First-principles data

fergusonite YNbO4 (space group C2/c) by HSEsol, of the electrons alone, at long wavelengths => refractive index 2.075, birefringence 0.110